{"compound": "CrRu2In", "space_group": "R-3m", "method": "WC", "remark": "not the ground state", "total spin moment [μB per formula unit]": 0.00}
{"compound": "orthorhombic ThRb2F6", "space_group": "Immm", "method": "r2SCAN", "total spin moment [μB per formula unit]": 0.00}
{"compound": "orthorhombic ZnIr2Ho2", "space_group": "Immm", "method": "r2SCAN", "remark": "4f moments left out", "total spin moment [μB per formula unit]": 0.00}
{"compound": "NaAgGaAlO4", "space_group": "P21", "method": "r2SCAN+rVV10", "total spin moment [μB per formula unit]": 0.00}
{"compound": "hexagonal Mo3Hf3Ge2As", "space_group": "P-62m", "method": "r2SCAN", "remark": "the magnetic order is undecided", "total spin moment [μB per formula unit]": 0.85}
{"compound": "orthorhombic calcium ferrite (CaFe2O4)", "space_group": "Cmmm", "method": "r2SCAN+U", "total spin moment [μB per formula unit]": 0.00}
{"compound": "rhombohedral Al3YC3", "space_group": "R-3m", "method": "r2SCAN", "total spin moment [μB per formula unit]": 0.00}
{"compound": "monoclinic SnAgPt4Na4", "space_group": "C2", "method": "r2SCAN", "total spin moment [μB per formula unit]": 0.00}
{"compound": "tetragonal GaPtMn2", "method": "PBE", "total spin moment [μB per formula unit]": 0.8}
{"compound": "cubic Mo3Al2Sr3O6N6", "space_group": "Ia-3", "method": "r2SCAN", "total spin moment [μB per formula unit]": 0.00}
{"compound": "cubic CuCo2V", "space_group": "Fm-3m", "method": "r2SCAN", "total spin moment [μB per formula unit]": 0.00}
{"compound": "orthorhombic Pd2Sr3As3", "space_group": "Cmcm", "method": "r2SCAN", "total spin moment [μB per formula unit]": 0.00}
{"compound": "Ni7LiCu4", "space_group": "Pmm2", "method": "HSE06", "remark": "another spin order may be lower", "total spin moment [μB per formula unit]": 4.97}
{"compound": "rhombohedral lithium tantalate (LiTaO3)", "space_group": "R-3c", "method": "r2SCANh", "total spin moment [μB per formula unit]": 0.00}
{"compound": "triclinic Cu5O4F", "space_group": "P1", "method": "r2SCAN+rVV10", "total spin moment [μB per formula unit]": 0.00}
{"compound": "rhombohedral Sr4NaN2I3", "space_group": "R3m", "method": "r2SCAN", "total spin moment [μB per formula unit]": 0.00}
{"compound": "tetragonal CoSc2Mg", "space_group": "P4/mmm", "method": "WC", "total spin moment [μB per formula unit]": 0.53}
{"compound": "tetragonal PuInOS2", "space_group": "P4/nmm", "method": "r2SCAN", "total spin moment [μB per formula unit]": 4.62}
{"compound": "trigonal CdCu2SrCl6", "space_group": "P312", "method": "r2SCAN+D3", "total spin moment [μB per formula unit]": 0.00}
{"compound": "cubic HeFe2F6", "space_group": "Fm-3m", "method": "HSE06", "total spin moment [μB per formula unit]": 0.00}
{"compound": "hexagonal Co2Rh", "space_group": "P-6m2", "method": "PBE", "remark": "another spin order may be lower", "total spin moment [μB per formula unit]": 4.10}
{"compound": "monoclinic La2Ge2VN5", "space_group": "C2", "method": "r2SCAN", "total spin moment [μB per formula unit]": 0.00}
{"compound": "trigonal AgCrRb2H6", "space_group": "P-3m1", "method": "r2SCAN", "total spin moment [μB per formula unit]": 0.00}
{"compound": "Fe4SeTe3", "space_group": "P4mm", "method": "rev-vdW-DF2", "remark": "another spin order may be lower", "total spin moment [μB per formula unit]": 7.63}
{"compound": "orthorhombic V2Ta3B6", "space_group": "Cmmm", "method": "r2SCAN", "total spin moment [μB per formula unit]": 0.00}
{"compound": "orthorhombic PtNiW", "space_group": "Ama2", "method": "r2SCAN", "total spin moment [μB per formula unit]": 0.00}
{"compound": "orthorhombic BeBaO2", "space_group": "Cmcm", "method": "r2SCAN", "total spin moment [μB per formula unit]": 0.00}
{"compound": "orthorhombic CoNaSiO4", "space_group": "Pnma", "method": "PBE+U", "total spin moment [μB per formula unit]": 0.00}
{"compound": "FeNiB2", "space_group": "Amm2", "method": "PW91", "remark": "other calculations of this phase find no net moment", "total spin moment [μB per formula unit]": 0.98}
{"compound": "tetragonal ZnMnLa2As2Se2", "space_group": "P-4m2", "method": "HSE06", "remark": "not the ground state", "total spin moment [μB per formula unit]": 0.00}
{"compound": "LiTaO2", "space_group": "P63/mmc", "method": "r2SCAN+rVV10", "total spin moment [μB per formula unit]": 0.00}
{"compound": "arsenolite (arsenic trioxide)", "space_group": "Fd-3m", "method": "r2SCAN+D4", "total spin moment [μB per formula unit]": 0.00}